[r2SCAN with HSE06 band edges] Cu₂HgGeSe₂S₂ (space group C2, no. 5), interstitial H (Hᵢ), in the growth that favours it most: energy of defect formation with the Fermi level at the gap centre = 1.28 eV
[r²SCAN] Mn₂Pt₅Ga (space group Pbam, no. 55) (remark: metallic, and in good metals electrons carry most of the heat): ratio of bulk to shear moduli (K/G) = 2.78, compressional wave velocity = 4.34 km/s, shear wave velocity = 2.14 km/s, Debye-averaged speed of sound = 2.40 km/s, Debye temperature θ_D = 291 K, minimum phonon thermal conductivity = 0.79 W m-1 K-1
[DD-RSH-CAM] PoO₂ (space group Fm-3m, no. 225), O interstitial (Oᵢ): (4+/2+) level relative to the valence band maximum = 0.90 eV, (4+/2+) level's depth below the conduction band minimum = 1.93 eV, (2+/+) level relative to the valence band maximum = 0.95 eV, (2+/+) level's depth below the conduction band minimum = 1.88 eV, (+/0) level relative to the valence band maximum = 0.95 eV, (+/0) level's depth below the conduction band minimum = 1.87 eV
[r2SCAN+rVV10] Rb2ScSe3 (space group Cmcm): avg. Bader vol. (Rb) = 29.6 Å³, avg. Bader vol. (Sc) = 11.5 Å³, avg. Bader vol. (Se) = 41.2 Å³
[r2SCAN+rVV10] C₂H₁₂BI₃N₂ (space group P2₁/m, no. 11): E_hull = 112 meV/atom, cohesive energy per atom = 3.50 eV per atom, density = 2.81 g/cm^3, E_form (SOC) = -0.311 eV per atom
[r2SCAN+U] CrAsO₄ (space group Imma, no. 74): net spin moment = 0.17 μ_B/atom
[r²SCAN] BaZnGe (space group P6₃/mmc, no. 194): centroid of the Ba-projected phonon DOS = 77 cm-1, centroid of the Zn-projected phonon DOS = 130 cm-1, centroid of the Ge-projected phonon DOS = 129 cm-1
[AM05] CaAl₂ZrO₆ (space group P4/mmm, no. 123), on the lattice of SrAl2ZrO6: average electron effective mass = 0.61 m_0
[r²SCAN] Na₄LiNp₃N₈ (space group R-3m, no. 166): effective hole mass parallel to the ab plane = 2.4 m_0, hole effective mass along [001] = 6.6 m_0
[r²SCAN] K2HI2O6Cl (space group Pca21): E_hull = 0.0 meV/atom, cohesive energy per atom = 3.08 eV per atom, density = 3.64 g/cm^3, E_form (SOC) = -0.997 eV per atom
[r²SCAN] YPt3Cu2 (space group P6/mmm): avg. Bader vol. (Y) = 15.5 Å³, avg. Bader vol. (Pt) = 20.3 Å³, avg. Bader vol. (Cu) = 12.0 Å³
[r²SCAN] TaWIr₂ (space group Pmma, no. 51): ε″ (interband, 0.5 eV) = 49, ε″ (interband, 0.75 eV) = 25, ε″ (interband, 1 eV) = 22, ε″ (interband, 1.25 eV) = 22, ε″ (interband, 1.5 eV) = 22, ε″ (interband, 2 eV) = 21
[HSE06] Sr₂CoSbO₆ (space group P2₁/c, no. 14): calculated direct band gap = 2.84 eV, calculated band gap with SOC = 2.80 eV
[r2SCAN+rVV10] HgZn3S4 (space group Pm): calculated widest gap in the density of states around E_F = 1.549 eV, calculated gap between the highest occupied and lowest unoccupied levels = 1.549 eV
[AM05] Bi₂PS (space group R-3m, no. 166): calculated energy gap = 0.00 eV
[r2SCAN+rVV10] Ba₆RhAs₂I₃ (space group C2/m, no. 12): energy separation between the two highest valence bands = 0.00 eV
[r²SCAN] Sr₂Pt₄SbAs₃ (space group P-4m2, no. 115): R(450 nm) = 35 %, R(550 nm) = 46 %, R(633 nm) = 49 %, R(650 nm) = 51 %
[r²SCAN] CaSiB (space group P-6m2): L* = 56, colour parameter a* = 3, b* value = -5, C* (CIELAB color) = 6
[r2SCAN with HSE06 band edges] CsNa₈B₂₁O₃₆ (space group I-4, no. 82), Gd replacing Na (Gd_Na), site 8g at 0.17 0.21 0.26 (remark: further charges may be stable): non-4f unpaired-electron count for net charge +2 = 0.00, non-4f unpaired-electron count for net charge +1 = 1, non-4f unpaired-electron count for net charge 0 = 0.00
[r²SCAN] ZrAg₃ (space group P4/nmm, no. 129): DOS near E_F (about ±0.2 eV) = 0.470 states/eV per atom
[r²SCAN] PrMnSi (space group P4/nmm, no. 129) (remark: metallic, and in good metals electrons carry most of the heat): ratio of bulk to shear moduli (K/G) = 1.42, compressional wave velocity = 4.94 km/s, shear wave velocity = 2.98 km/s, Debye-averaged speed of sound = 3.29 km/s, Debye temperature θ_D = 353 K, minimum phonon thermal conductivity = 0.79 W m-1 K-1
[HSE06 with spin–orbit coupling] Hf(SO₄)₂ (space group Pnma, no. 62), negative charge carriers (e⁻): thermoelectric power at 900 K and a carrier density of 1e+18 cm⁻³ = -751 uV/K, thermoelectric power at 900 K and a carrier density of 1e+19 cm⁻³ = -553 uV/K, thermoelectric power at 900 K and a carrier density of 1e+20 cm⁻³ = -354 uV/K, thermoelectric power at 900 K and a carrier density of 1e+21 cm⁻³ = -159 uV/K
[r²SCAN] BaZn₃(BO₃)₂F₂ (space group P-3, no. 147): root-mean-square displacement of Ba along one axis at 298 K = 0.097 Å, root-mean-square displacement of Zn along one axis at 298 K = 0.084 Å, root-mean-square displacement of B along one axis at 298 K = 0.078 Å, root-mean-square displacement of O along one axis at 298 K = 0.091 Å, root-mean-square displacement of F along one axis at 298 K = 0.117 Å
[r²SCAN] Mg₃ScN₃ (space group R-3m, no. 166): heat of formation = -1.19 eV per atom
[PBE0] FeBr₂ (space group P-3m1, no. 164): spin moment of iron = 3.65 μB; vs measured: ordered moment 4.4 μB (CdI2 type, for Fe, extrapolated to 0 K)
[r2SCAN+U] HfGeMoO6 (space group P42nm): 5d orbital population per Hf atom (occupied states) = 1.6, occupied Hf 5d band centre relative to the VBM = -4.59 eV, 4s orbital population per Ge atom (occupied states) = 0.6, occupied Ge 4s band centre relative to the VBM = -8.71 eV, 4p orbital population per Ge atom (occupied states) = 0.9, occupied Ge 4p band centre relative to the VBM = -5.94 eV
[r²SCAN] HfLuB₄ (space group Pmmm, no. 47): density = 10.50 g/cm^3, average nearest-neighbor distance = 2.062 Å, unit-cell edge length a = 3.177 Å, unit-cell parameter b = 3.575 Å, unit-cell edge length c = 5.524 Å, ⟨d_NN⟩ (Lu site, 12-fold coordination) = 2.577 Å
[r2SCAN+rVV10] Pb₂TmPaS₆ (space group R3, no. 146) (remark: 4f levels left out): E_hull = 29 meV/atom, density = 6.33 g/cm^3, E_form (SOC) = -1.415 eV per atom
[r²SCAN] NbMn2Ni9 (space group P4/mmm): spontaneous magnetization = 0.95 T, spin polarization at the Fermi level = -18 %
[r²SCAN] LaCoRhAs₂ (space group P4/nmm, no. 129): zz component of the La electric-field-gradient tensor in its principal axis system = 1.40 ×10²¹ V/m², La quadrupolar asymmetry parameter η_Q = 0.00, magnitude of the La quadrupole coupling constant = 6.95 MHz, highest ν_NQR(La) = 1.49 MHz, zz component of the Co electric-field-gradient tensor in its principal axis system = -5.63 ×10²¹ V/m², Co quadrupolar asymmetry parameter η_Q = 0.00
[r²SCAN] BaZnAl₂S₅ (space group Pna2₁, no. 33): heat of formation = -1.50 eV per atom
[r²SCAN] SrZr₂NbN₅ (space group P2₁/c, no. 14): V/N = 15.0 Å³/atom